With r²SCAN, we obtain for AgBiMo2O8 (I-4, no. 82) a Pugh's ratio B/G of 3.03, a speed of longitudinal sound waves of 4.41 km s⁻¹, a shear sound velocity of 2.11 km s⁻¹, a Debye-averaged speed of sound of 2.37 km s⁻¹, a Debye temperature (ΘD) of 298 K and a glass limit of κ_lat of 0.85 W m-1 K-1.
With r2SCAN+rVV10, we obtain for In2Se3 (R-3c) a Pugh's ratio B/G of 3.47, a speed of longitudinal sound waves of 3.97 km s⁻¹, a shear sound velocity of 1.81 km s⁻¹, a Debye-averaged speed of sound of 2.04 km s⁻¹, a Debye temperature (ΘD) of 206 K and a glass limit of κ_lat of 0.49 W m-1 K-1.
With r2SCAN+rVV10, we obtain for CsNdTe2 (R-3m, no. 166) a Pugh's ratio B/G of 1.73, a speed of longitudinal sound waves of 3.11 km s⁻¹, a shear sound velocity of 1.78 km s⁻¹, a Debye-averaged speed of sound of 1.97 km s⁻¹, a Debye temperature (ΘD) of 170 K and a glass limit of κ_lat of 0.31 W m-1 K-1.
With r2SCAN+U, we obtain for CaMnSnO4 (Imma, no. 74) a Pugh's ratio B/G of 3.68, a speed of longitudinal sound waves of 6.04 km s⁻¹, a shear sound velocity of 2.70 km s⁻¹, a Debye-averaged speed of sound of 3.05 km s⁻¹, a Debye temperature (ΘD) of 379 K and a glass limit of κ_lat of 1.1 W m-1 K-1.
With r²SCAN, we obtain for CrRh3 (P63/mmc) (remark: metallic, and in good metals electrons carry most of the heat) a Pugh's ratio B/G of 2.10, a speed of longitudinal sound waves of 5.86 km s⁻¹, a shear sound velocity of 3.16 km s⁻¹, a Debye-averaged speed of sound of 3.53 km s⁻¹, a Debye temperature (ΘD) of 441 K and a glass limit of κ_lat of 1.2 W m-1 K-1.
With r²SCAN, we obtain for Zr7Bi2 (P-62m, no. 189) (remark: metallic, and in good metals electrons carry most of the heat) a Pugh's ratio B/G of 2.51, a speed of longitudinal sound waves of 4.21 km s⁻¹, a shear sound velocity of 2.15 km s⁻¹, a Debye-averaged speed of sound of 2.40 km s⁻¹, a Debye temperature (ΘD) of 249 K and a glass limit of κ_lat of 0.57 W m-1 K-1.
Calculations on CoRh2Pt5 (Fmmm) with r²SCAN (remark: metallic, and in good metals electrons carry most of the heat) yield a Pugh's ratio B/G of 2.37, a speed of longitudinal sound waves of 4.61 km s⁻¹, a shear sound velocity of 2.40 km s⁻¹, a Debye-averaged speed of sound of 2.68 km s⁻¹, a Debye temperature (ΘD) of 327 K and a glass limit of κ_lat of 0.88 W m-1 K-1.
Calculations on AuSc6S4 (Cmcm, no. 63) with r²SCAN (remark: metallic, and in good metals electrons carry most of the heat) yield a Pugh's ratio B/G of 1.85, a speed of longitudinal sound waves of 6.01 km s⁻¹, a shear sound velocity of 3.37 km s⁻¹, a Debye-averaged speed of sound of 3.75 km s⁻¹, a Debye temperature (ΘD) of 419 K and a glass limit of κ_lat of 1.0 W m-1 K-1.
With r²SCAN, we obtain for Y2Pt5Au (Pbam, no. 55) (remark: metallic, and in good metals electrons carry most of the heat) a Pugh's ratio B/G of 2.40, a speed of longitudinal sound waves of 4.13 km s⁻¹, a shear sound velocity of 2.14 km s⁻¹, a Debye-averaged speed of sound of 2.39 km s⁻¹, a Debye temperature (ΘD) of 274 K and a glass limit of κ_lat of 0.69 W m-1 K-1.
With r²SCAN, we obtain for BaPd3In (Imma, no. 74) (remark: metallic, and in good metals electrons carry most of the heat) a Pugh's ratio B/G of 2.37, a speed of longitudinal sound waves of 3.57 km s⁻¹, a shear sound velocity of 1.86 km s⁻¹, a Debye-averaged speed of sound of 2.08 km s⁻¹, a Debye temperature (ΘD) of 215 K and a glass limit of κ_lat of 0.49 W m-1 K-1.
Calculations on Y2CuSi (P21/m, no. 11) with r²SCAN (remark: metallic, and in good metals electrons carry most of the heat) yield a Pugh's ratio B/G of 1.73, a speed of longitudinal sound waves of 5.26 km s⁻¹, a shear sound velocity of 3.01 km s⁻¹, a Debye-averaged speed of sound of 3.34 km s⁻¹, a Debye temperature (ΘD) of 355 K and a glass limit of κ_lat of 0.80 W m-1 K-1.
With r²SCAN, we obtain for Y2GaAl2 (C2/m, no. 12) (remark: metallic, and in good metals electrons carry most of the heat) a Pugh's ratio B/G of 1.47, a speed of longitudinal sound waves of 5.63 km s⁻¹, a shear sound velocity of 3.36 km s⁻¹, a Debye-averaged speed of sound of 3.72 km s⁻¹, a Debye temperature (ΘD) of 394 K and a glass limit of κ_lat of 0.87 W m-1 K-1.